{"formula": "GeSiC2", "sg": "#115", "case": "-1% uniaxial strain along [001]", "xc": "mBJ+SOC", "average electron effective mass [m_e]": 0.33}
{"formula": "magnesium zinc oxide MgZnO2", "sg": "#123", "case": "+4.5% shear strain between [001] and [100]", "xc": "DFT-PBE", "average electron effective mass [m_e]": 0.24}
{"formula": "CdGa2I2Br6", "sg": "#147", "xc": "DFT-r2SCAN", "average electron effective mass [m_e]": 0.36}
{"formula": "rock-salt SrO", "sg": "#225", "case": "-1% biaxial strain in the (111) plane", "xc": "DFT-PBEsol", "average electron effective mass [m_e]": 0.49, "experiment": "unstrained SrO (Fm-3m): electron mass 0.77 m_e (polaron, Hall mobility)"}
{"formula": "scheelite-type SrWO4", "xc": "DFT-r2SCAN", "average electron effective mass [m_e]": 3.11}
{"formula": "GaAl2P2Sb", "sg": "I-4m2", "case": "on the lattice of GaAl2P2As", "xc": "WC", "average electron effective mass [m_e]": 0.31}
{"formula": "zinc-blende ZnS", "sg": "#216", "case": "at 3 GPa", "xc": "PBEsol+D3", "average electron effective mass [m_e]": 0.17, "experiment": "ZnS (cubic, F-43m) at ambient pressure: electron mass 0.34 m_e"}
{"formula": "yttrium lutetium platinum antimonide Y3LuPt4Sb4", "sg": "#215", "xc": "DFT-PBEsol", "average electron effective mass [m_e]": 0.05}
{"formula": "Ba3PbS4", "sg": "I4/mmm", "xc": "DFT-r2SCAN", "average electron effective mass [m_e]": 0.34}
{"formula": "Al2AsSb", "sg": "P-4m2", "case": "+1.5% biaxial strain in the (001) plane", "xc": "PBE+D3(BJ)", "average electron effective mass [m_e]": 0.13}
{"formula": "cubic perovskite CsCaBr3", "sg": "Pm-3m", "xc": "DFT-PBEsol", "average electron effective mass [m_e]": 0.33}
{"formula": "Si2As2O", "sg": "Cmc21", "xc": "DFT-PBEsol", "average electron effective mass [m_e]": 0.37}
{"formula": "cubic Cs2AgSbCl6", "case": "+3.6% biaxial strain in the (111) plane, other dimensions held", "xc": "GLLB-SC", "average electron effective mass [m_e]": 0.36}
{"formula": "cadmium zinc sulfide CdZn2S3", "sg": "#156", "xc": "DFT (LDA)", "average electron effective mass [m_e]": 0.15}
{"formula": "magnesium zinc selenide MgZnSe2", "sg": "#156", "xc": "DFT (LDA)", "average electron effective mass [m_e]": 0.13}
{"formula": "TiSi2O6", "sg": "#5", "case": "-3.6% uniaxial strain along [010]", "xc": "DFT-PBEsol", "remark": "doubtful", "average electron effective mass [m_e]": 5.99}